crystal & symmetry & method & electronic heat capacity coefficient γ [mJ/(mol K²)] \\
\hline
hexagonal TiNb4AlC2 & P-6m2 & PBEsol+DMFT & 17.840 \\